At the HSE06 level, orthorhombic Sc2BiSbO8 in Immm shows a unit cell volume (Z = 2) of 294.0 Å³ and a volume per atom of 12.25 Å³. According to r2SCAN+rVV10, CeHg3Se2F6 in C2/m has a unit cell volume of 433.7 Å³ and a number of atoms in the cell of 24. At the PBE level, cubic Pr3ZnC in Pm-3m shows a unit cell volume of 123.6 Å³, a number of atoms in the cell of 5 and a volume per atom of 24.72 Å³. At the r2SCAN+rVV10 level, cubic SrPd3O4 in Pm-3n shows a unit cell volume (Z = 2) of 197.4 Å³. At the r2SCAN level, tetragonal KGa2Sn2 in I4/mmm shows a unit cell volume (Z = 2) of 262.7 Å³. At the r2SCAN level, tetragonal MoCo3 in I4/mmm (remark: doubtful) shows a unit cell volume of 91.78 Å³ and a number of formula units Z of 2. At the r2SCAN level, orthorhombic Ni2PtAl5 in Imm2 shows a unit cell volume of 213.7 Å³, a number of formula units Z of 2 and a volume per atom of 13.36 Å³. At the LDA level, cubic LiIrIn2 in Fm-3m shows a unit cell volume (Z = 4) of 261.7 Å³. According to r2SCAN+rVV10, rhombohedral CdIn4P4S in R3m has a unit cell volume (hexagonal axes, Z = 3) of 762.6 Å³. According to PBE, cubic NaLaHfSnO6 in F-43m has a unit cell volume (Z = 4) of 546.3 Å³. According to PBE, zinc blende GaN has a unit cell volume (Z = 4) of 94.20 Å³ and a volume per atom of 11.77 Å³. According to revPBE, W has a unit cell volume of 32.73 Å³ and a number of atoms in the cell of 2.